Calculated properties

According to r2SCAN meta-GGA, TaSrRbO₄ (space group P4/nmm, No. 129) has a unit cell volume of 217.3 Å³, a number of formula units Z of 2 and a volume per atom of 15.52 Å³.
According to r2SCAN+U+rVV10, Cs3Fe2Cl9 (space group P-3m1) has a cell volume V (14 atoms) of 384.9 Å³.
According to r2SCAN meta-GGA, Hf₃C₂Cl₂ (space group R3̄m, No. 166) has a cell volume (hexagonal axes) of 350.5 Å³, a number of formula units Z of 3 and a volume per atom of 16.69 Å³.
According to MACE-MPA-0 (machine-learned potential), AgCuMg₄ (space group P4/mmm, No. 123) has a unit-cell volume of 113.2 Å³, a number of formula units Z of 1 and a volume per atom of 18.87 Å³.